First-principles data

B₂GaIr₅Sc₂ (P4/mbm) by r2SCAN => crystal density 14.24 g/cm³, energy above the convex hull of competing phases -88 meV/atom, E_coh 6.80 eV atom⁻¹, total density of states (TDOS) at EF 0.11 per eV per atom